Simulation summary

AsSe₂ (space group C2, No. 5), neutral arsenic-site vacancy, As-rich growth conditions, 4c site at fractional coordinates (0.13, 0, 0.44) by r²SCAN+rVV10 (remark: ends as Se on As's site beside a vacancy of Se) → energy of formation with atoms fixed at their unrelaxed positions 2.95 eV
Ba2EuCaMg2 (space group I4/mmm) by PBEsol (remark: not the ground state) → net magnetic moment μ 1.29 Bohr magnetons per atom
Mg₅CdO₆ (space group C2/m, No. 12), absolute temperature 300 K by r2SCAN → median mean free path of heat carriers 43 nm, median v_g of heat-carrying phonons 4.5 km/s, median τ_ph (heat carriers) 8.5 ps
Ca₂AuZn₂ (space group C2/m, No. 12) by r2SCAN → width of the hyperbolic frequency range 0.00 eV, average interband ε₂ between 800 and 2500 nm 42
Tl2HfTe3O12 (space group R-3m) by HSE06 → calculated energy gap 3.53 eV
Ag₂(NO₃)Br (space group Pnma, No. 62) by r2SCAN → electron effective mass along [010] 0.57 m_0, electron mass parallel to the a-axis 2.5 m_0, effective mass of electrons along the crystallographic c axis 6.4 m_0
NiAu8Zn2 (space group C2/m) by r2SCAN → density of states at the Fermi level 0.37 per eV per atom
Zr₂Au₂In (space group P4/mbm, No. 127) by r2SCAN → bulk elastic modulus 136 GPa